Formula & Space group & Method & Result \\
\hline
Ba$_{2}$NiB$_{2}$O$_{6}$ & C2/m, no. 12 & PBE+U & unit cell volume 280.9 Å³; number of atoms in the cell 22; volume per atom 12.77 Å³ \\
Mg3ZnAl & C2/m & r2SCAN & cell volume V 398.2 Å³; number of atoms in the cell 20 \\
Au$_{3}$Cu & I4/mmm, no. 139 & PET-MAD-S 1.6 (machine-learned potential) & unit cell volume 130.4 Å³; number of formula units Z 2 \\
Cs$_{2}$CaMgBi$_{2}$ & P$\bar{4}$m2, no. 115 & PBEsol & conventional cell volume (Z = 1) 242.0 Å³ \\